Simulation summary

WC predicts that Co₃AgCu₂Au₂ [R3m, rhombohedral] (remark: another spin order may be lower) has a magnetic moment per formula unit of 5.25 μB. PBE+U gives Gd₂Zn₆Si₃ [P-62m, hexagonal] a magnetic moment per formula unit of 0.00 μB. DFT-HSE06 predicts that MgCdS₂ [I-42d, tetragonal] has a magnetic moment per formula unit of 0.00 μB. r²SCAN+rVV10 predicts that Ca₃Ga₄O₉ [Cmm2, orthorhombic] has a magnetic moment per formula unit of 0.00 μB. r²SCAN+rVV10 predicts that CaMn2P2 [P-3m1] has a magnetic moment per formula unit of 0.00 μB. HSEsol predicts that gallium antimonide-I has a magnetic moment per formula unit of 0.00 μB. r²SCAN+rVV10 gives NaAgHgCl₅ [Cc, monoclinic] a magnetic moment per formula unit of 0.00 μB. DFT-r2SCAN predicts that Cu2WTe4 [I-42m] has a magnetic moment per formula unit of 0.00 μB.